Calculated properties

rhombohedral ScCo2Pt (R-3m, No. 166) / r2SCAN / unit cell volume (hexagonal axes, Z = 9) 528.5 Å³
trigonal BaPdSbO6 (P312, No. 149) / r2SCAN / unit-cell volume 139.7 Å³ / number of formula units Z 1
orthorhombic Cr3B4 (Immm, No. 71) / r2SCAN / unit-cell volume 110.2 Å³ / number of atoms in the cell 14
LaCuGa (Imm2) / PBEsol / volume of the unit cell (12 atoms) 245.2 Å³ / volume per atom 20.43 Å³
orthorhombic MoCu3 (Pmmm, No. 47) / MACE-MPA-0 (machine-learned potential) (remark: doubtful: it relaxed to a cell whose proportions differ from the given one's by over 8%) / unit cell volume 51.72 Å³ / number of atoms in the cell 4 / volume per atom 12.93 Å³
trigonal Ba2CaSb2 (P-3m1, No. 164) / HSE12 / unit cell volume 204.9 Å³ / number of atoms in the cell 5
trigonal YBiIrO6 (P-31c, No. 163) / r2SCAN / cell volume V (18 atoms) 250.2 Å³
monoclinic SbAsSe4 (Cm, No. 8) / r2SCAN+rVV10 / cell volume V 329.5 Å³ / number of formula units Z 2